formula	symmetry	system	theory	remark	result
YIr$_2$Si$_4$ (yttrium iridium silicide)	Pnma, no. 62	-	DFT-r2SCAN	-	permittivity at 633 nm (ε1) 11; permittivity at 633 nm (ε2) 13
RhPSe	P2$_1$3, no. 198	free holes	r²SCAN + spin-orbit coupling	The undoped crystal's own electrons and holes change the coefficient by 10 μV/K or more up to 10¹⁸ per cm³ at 900 K, and the second set's often at heavier doping and lower temperature too. Those values hang on the gap, and on giving electrons and holes the same relaxation time. r2SCAN usually makes a gap too narrow. HSE06 gives these bands a gap of 1.79 eV	highest power factor over relaxation time (300 K) 28 ×10¹⁰ W/(m K² s); highest power factor over relaxation time (600 K) 64 ×10¹⁰ W/(m K² s); highest power factor over relaxation time (900 K) 98 ×10¹⁰ W/(m K² s)
Sr$_2$GaSnS$_5$ (strontium gallium tin sulfide)	Cmc2$_1$, no. 36	-	DFT-r2SCAN	-	states at the Fermi level per eV per atom of its element (Sr 4d) 0.11; states at the Fermi level per eV per atom of its element (Ga 4s) 0.068; states at the Fermi level per eV per atom of its element (Ga 4p) 0.061; states at the Fermi level per eV per atom of its element (Sn 5s) 1.13; states at the Fermi level per eV per atom of its element (Sn 5p) 0.13; states at the Fermi level per eV per atom of its element (S 3p) 0.35
InSbS	Cm, no. 8	-	HSE06+D3	-	volume 28.0 Å³ per atom